Calculated properties

| Crystal | Space group | Theory | Result |
|---|---|---|---|
| AlNbF3 | Pm-3m, No. 221 | DFT (LDA) | cell volume 72.41 Å³; number of formula units Z 1 |
| Zn2BaO3 | Cmc21, No. 36 | DFT (r2SCAN) | unit cell volume 357.4 Å³; number of atoms in the cell 24 |
| ZnMgO2 | P3m1, No. 156 | PW91 | cell volume 49.16 Å³; number of formula units Z 1; volume per atom 12.29 Å³ |
| PtBaNa2O4 | I-4m2, No. 119 | OFR2 | conventional cell volume (16 atoms) 239.3 Å³ |
| NbTe2 | Cm, No. 8 | HSE06+D3(BJ) | volume of the conventional unit cell 145.0 Å³; number of atoms in the cell 6; volume per atom 24.17 Å³ |
| AlPd2La | P63/mmc, No. 194 | SCAN | unit-cell volume (8 atoms) 164.3 Å³ |
| Sb2Se2S | R-3m, No. 166 | r2SCAN+D4 | unit cell volume (hexagonal axes, Z = 3) 395.4 Å³; volume per atom 26.36 Å³ |
| Al3PNSb | P3m1, No. 156 | PET-OMat-S (machine-learned potential) | volume of the conventional unit cell 116.4 Å³; number of formula units Z 1; volume per atom 19.40 Å³ |